{"formula": "Ca2YbTaO6", "sg": "Pc", "xc": "DFT (r2SCAN)", "absolute local spin moment on Yb including SOC [Bohr magnetons]": 0.85, "net spin moment with SOC [μB per formula unit]": 0.92}
{"formula": "Tl3U2PuSe6", "sg": "C2/m, No. 12", "xc": "r2SCAN+rVV10", "absolute local spin moment on U including SOC [Bohr magnetons]": 2.42, "absolute local spin moment on Pu including SOC [Bohr magnetons]": 4.80, "net spin moment with SOC [μB per formula unit]": 10.62}
{"formula": "MnNi4Pt", "sg": "F-43m", "xc": "DFT (r2SCAN)", "absolute local spin moment on Mn including SOC [Bohr magnetons]": 3.92, "absolute local spin moment on Ni including SOC [Bohr magnetons]": 0.68, "absolute local spin moment on Pt including SOC [Bohr magnetons]": 0.22, "net spin moment with SOC [μB per formula unit]": 6.57}
{"formula": "AgHf2TeO8", "sg": "Cmmm", "xc": "DFT (r2SCAN)", "absolute local spin moment on Ag including SOC [Bohr magnetons]": 0.44}